Li4BeAl3 in P-4m2 / r²SCAN / unit cell volume (Z = 1): 115.9 Å³
Cs2CdSnTeSe3 in Cmc2_1, no. 36 / SevenNet-l3i5 (machine-learned potential) / unit cell volume (32 atoms): 1210 Å³
LiAgFe2S4 in Pc, no. 7 / r²SCAN / unit cell volume: 325.8 Å³ / number of atoms in the cell: 16
Na2Ta3Cl9 in C2/m, no. 12 / r2SCAN+rVV10 / unit cell volume: 1268 Å³ / number of atoms in the cell: 56
Ba2TiS2Se2 in I4/mmm, no. 139 / PBEsol / unit cell volume (Z = 2): 361.0 Å³ / volume per atom: 25.78 Å³
PbSeO3 (lead(II) selenite) in P2_1/m, no. 11 / rev-vdW-DF2 / unit cell volume (Z = 2): 159.5 Å³
Ba2CdAs2 in Cmc2_1, no. 36 / r2SCAN+rVV10 / unit cell volume (20 atoms): 645.0 Å³
BaPdSe2S4 in P4_2/m, no. 84 / r2SCAN+rVV10 / unit cell volume (16 atoms): 405.8 Å³ / volume per atom: 25.36 Å³